Simulation summary

Mo5La36TeO72 [P-1] / hybrid DFT (HSE06) / theoretical energy gap 3.74 eV
RuPtLi4O6 [C2] / hybrid DFT (HSE06) / theoretical energy gap 1.92 eV
CuAu I, +2% strain along [100], no Poisson relaxation / LDA+SOC / theoretical energy gap 0.00 eV
half-Heusler NbCoSb / hybrid DFT (HSE06) / theoretical energy gap 0.00 eV
Be2Cd3Se4Te [R3m] / DFT (r2SCAN) / theoretical energy gap 0.55 eV
Co2PbTlCl8 [R-3] / hybrid DFT (HSE06) / theoretical energy gap 0.00 eV
silver(I) selenate (Ag2SeO4) [I-42m] / hybrid DFT (HSE06) / theoretical energy gap 1.75 eV
TmPm3S6 [R-3] / hybrid DFT (HSE06) (remark: 4f levels left out) / theoretical energy gap 3.55 eV
dicalcium ruthenate (Ca2RuO4) [Cmce] / hybrid DFT (HSE06) / theoretical energy gap 0.00 eV
(XeF2)(N2O4) [P-1] / hybrid DFT (HSE06) / theoretical energy gap 3.98 eV
InKRb2I2Br2 [P2/m] / r2SCAN0+SOC / theoretical energy gap 4.50 eV
In3Al3Ru4Mn2 [I4/mmm] / HISS / theoretical energy gap 0.00 eV
Mg2HgZnS4 [P3m1] / DFT (r2SCAN) / theoretical energy gap 1.57 eV
SnSi11 [Pmm2], constrained to the GeSi11 lattice / hybrid DFT (HSE06) / theoretical energy gap 0.66 eV
SnTiO4 [I4_1md] / hybrid DFT (HSE06) / theoretical energy gap 3.45 eV
RbSb2S4 [P-1] / hybrid DFT (HSE06) / theoretical energy gap 1.88 eV
MgGe2Se3 [Immm] / hybrid DFT (HSE06) / theoretical energy gap 0.91 eV
RhMnHf2 [P4/mmm], +0.8% uniaxial strain parallel to [110] / hybrid DFT (HSE06) / theoretical energy gap 0.00 eV
Sb2Ga2SSe5 [P-3m1] / vdW-DF-cx / theoretical energy gap 0.00 eV
C20H26Cl6N6O4Pu [P-1] / r2SCAN+rVV10 / theoretical energy gap 0.51 eV
NiZn2PoO6 [C2/c] / hybrid DFT (HSE06) / theoretical energy gap 0.67 eV
MgZn4S4Se [R3m], +2% biaxial strain in the (0001) plane / hybrid DFT (HSE06) / theoretical energy gap 2.76 eV
gamma-phosphorus(V) nitride, -3% uniaxial strain parallel to [100] / hybrid DFT (HSE06) / theoretical energy gap 4.20 eV [observed: P3N5 (amorphous): optical gap = 5.1 eV (film, approximate value)]
YLa5N4 [C2/m] / DFT (r2SCAN) / theoretical energy gap 0.00 eV